Compound	Space group	Functional	Weight fraction released as O2 in the first step [%]
monoclinic BiAlB2O6	C2	r²SCAN	2.3